First-principles data

LiNpTiS4 in Imma, 237Np Mössbauer spectrum by DFT-r2SCAN -> Np IS vs. NpAl2 9 mm/s
Rb3Np2S7 in #65, neptunium-237 Mössbauer spectra by r²SCAN+rVV10 -> Np IS vs. NpAl2 -27 mm/s
Na2NpTiS4 in #10, neptunium-237 Mössbauer spectra by DFT-r2SCAN -> Np IS vs. NpAl2 6 mm/s